r²SCAN gives ZrSc3N3 in I-43m a volume of the unit cell (Z = 8) of 747.6 Å³.

r²SCAN gives ordered Ba0.5Sr0.5MgTaN3 in P2/c a volume of the unit cell (24 atoms) of 341.3 Å³.

r²SCAN gives Co2FeTi3 in P4/mmm a volume of the unit cell of 79.80 Å³, a number of formula units Z of 1 and a volume per atom of 13.30 Å³.

r²SCAN predicts that Au3LiNaKP2 in R3m has a volume of the unit cell (hexagonal axes, Z = 3) of 543.1 Å³.

PBEsol gives Cd3SbI3 in Pm a volume of the unit cell of 281.1 Å³ and a number of atoms in the cell of 7.

r2SCAN+rVV10 predicts that K4HfTe3Cl2 in P21/m has a volume of the unit cell (Z = 2) of 654.2 Å³.

BLYP predicts that ZnGdCsTe3 in Cmcm has a volume of the unit cell (24 atoms) of 997.7 Å³ and a volume per atom of 41.57 Å³.

MACE-MPA-0 (machine-learned potential) gives AgCu3Ni6Ca2 in Imm2 a volume of the unit cell of 357.2 Å³, a number of formula units Z of 2 and a volume per atom of 14.88 Å³.